BaC2 (I4/mcm) was studied in r2SCAN meta-GGA, where its D_calc equals 4.48 g/cc, its energy above the convex hull of competing phases equals 182 meV per atom and its cohesive energy equals 5.71 eV per atom. In experiments on BaC2 (I4/mmm), the density is 3.9 g/cm³ (X-ray density). Within r2SCAN+rVV10, Cu2ZnI4 (I-42m) is found to have a D_calc of 5.48 g/cc, an energy above the convex hull of competing phases of 11 meV per atom and a cohesive energy of 2.64 eV per atom. Zr6CoAl2 (P-62m) was studied in GGA-PBEsol, where its D_calc equals 6.24 g/cc, its energy above the convex hull of competing phases equals 5 meV per atom and its DOS at EF equals 1.22 per eV per atom. In experiments on it, the density is 6.08 g/cm³ (β1-K2UF6 type, X-ray density, X-ray powder diffraction). δ-AuSn (P6_3/mmc) was studied in r2SCAN meta-GGA, where its D_calc equals 11.39 g/cc, its energy above the convex hull of competing phases equals -33 meV per atom, its cohesive energy equals 3.47 eV per atom and its DOS at EF equals 0.32 per eV per atom. As measured, AuSn (P63/mmc) has a density of 11.74 g/cm³ (δ, NiAs type). Within r2SCAN meta-GGA, CsCuHfS3 (Cmcm) is found to have a D_calc of 5.48 g/cc, an energy above the convex hull of competing phases of -87 meV per atom and a cohesive energy of 4.79 eV per atom. Within GGA-PBEsol, Y2Ge2Te7 (C2/m) is found to have a D_calc of 5.402 g/cc, an average nearest-neighbour interatomic distance of 2.698 Å, a lattice parameter a of 10.50 Å, a b-axis lattice constant of 11.08 Å, a c lattice constant of 6.487 Å and a conventional unit cell angle β of 97.73 °. Within r2SCAN meta-GGA, TiPt6Bi (R-3m) (no spin) is found to have a D_calc of 17.40 g/cc, a cohesive energy of 5.63 eV per atom and a DOS at EF of 0.506 per eV per atom. Within r2SCAN meta-GGA, MgMnSiO4 (Imma) is found to have a D_calc of 4.00 g/cc, an energy above the convex hull of competing phases of 222 meV per atom and a cohesive energy of 5.52 eV per atom. Pd5Pt5Ru2 (Pmmm) (1 + 1 superlattice) was studied in r2SCAN meta-GGA, where its D_calc equals 15.93 g/cc, its average nearest-neighbour interatomic distance equals 2.730 Å, its lattice parameter a equals 3.881 Å, its b-axis lattice constant equals 3.905 Å, its c lattice constant equals 11.76 Å and its mean Pt–neighbor distance (12 nearest neighbors) equals 2.763 Å. Within r2SCAN+rVV10, PtAu2 (P-3m1) is found to have a D_calc of 19.87 g/cc, an energy above the convex hull of competing phases of 11 meV per atom, a cohesive energy of 4.57 eV per atom and a DOS at EF of 0.40 per eV per atom. Nb3Fe2Au (P4/mmm) was studied in GGA-PBEsol, where its D_calc equals 10.94 g/cc, its average nearest-neighbour interatomic distance equals 2.640 Å, its lattice parameter a equals 2.888 Å, its c lattice constant equals 10.69 Å and its average distance from the Nb site to the atoms in its nearest-neighbour shell equals 2.788 Å. Co8Pt (P-31m) was studied in r2SCAN meta-GGA, where its D_calc equals 10.76 g/cc, its cohesive energy equals 4.80 eV per atom and its DOS at EF equals 0.89 per eV per atom.